Computed values

[PBEsol] indium tin antimonide InSnSb (P3m1): volume of the conventional unit cell = 84.33 Å³, number of atoms in the cell = 3
[r2SCAN] lithium yttrium rhodium oxide Li2YRh3O8 (R-3m): unit-cell volume (hexagonal axes) = 498.1 Å³, number of atoms in the cell = 42
[r2SCAN] Sr-In compound SrIn4 (C2/m): unit cell volume (20 atoms) = 649.8 Å³
[r²SCAN+SOC] Zr2N (I41/amd): volume of the conventional unit cell (Z = 4) = 197.0 Å³
[PET-OMAD-S (machine-learned potential)] SrIr2 (Fd-3m): cell volume (Z = 8) = 445.6 Å³
[PBEsol] Sc-Pt-Al-Pb compound Sc2PtAl4Pb2 (I4/mmm): conventional cell volume (18 atoms) = 361.3 Å³
[r2SCAN] cubic double perovskite barium magnesium tungstate: unit cell volume (40 atoms) = 534.3 Å³
[r²SCAN+rVV10] Y8CAs3Se3 (R-3m): unit-cell volume (hexagonal axes) = 1110 Å³, number of atoms in the cell = 45
[MACE-MPA-0 (machine-learned potential)] barium strontium ruthenium oxide BaSrRu2O6 (Amm2): cell volume = 263.8 Å³, number of formula units Z = 2
[r2SCAN] Pt-In compound Pt2In3 (P-3m1): volume of the conventional unit cell (5 atoms) = 100.5 Å³
[HSE06] magnesium hexafluorostannate (Fm-3m): cell volume (Z = 4) = 492.6 Å³
[HSE06] indium nitride (P42/mnm): volume of the unit cell (Z = 4) = 129.6 Å³
[PET-MAD-S 1.6 (machine-learned potential)] Na-Hg-Sn compound Na2HgSn (F-43m): unit-cell volume = 378.6 Å³, number of atoms in the cell = 16, volume per atom = 23.66 Å³
[PBEsol] Mo2Al2C (P63/mmc): unit cell volume = 142.9 Å³, number of atoms in the cell = 10
[PBEsol] HfScZr6Sb4P4 (Cm): cell volume V = 657.7 Å³, number of formula units Z = 2
[optB86b-vdW] dicalcium nitride (R-3m): conventional cell volume (hexagonal axes, 9 atoms) = 209.2 Å³, volume per atom = 23.25 Å³